{"compound": "zircon-type LuVO4", "system": "vanadium vacancy defect (Va_V), growth conditions most conducive to defect formation", "method": "r2SCAN with HSE06 band edges", "remark": "further charges may be stable", "formation energy with Fermi level at valence band top (charge +2) [eV]": 1.66, "formation energy with Fermi level at valence band top (charge +1) [eV]": 3.42, "formation energy with Fermi level at valence band top (charge 0) [eV]": 6.43, "formation energy with Fermi level at valence band top (charge -1) [eV]": 9.40, "formation energy with Fermi level at valence band top (charge -2) [eV]": 13.12}
{"compound": "Gd6ZnSi2S14", "space_group": "P3", "method": "r2SCAN", "effective density of valence states at 300 K [per cm³]": 1.6e+20, "distance to the next valence band of its spin [eV]": 0.00, "distance to the valence top of the other spin [eV]": 0.01}